Calculated properties

We ran PBEsol+DMFT on V₃Se [No. 223] and found that its Sommerfeld constant is 7.764 mJ/(mol K²).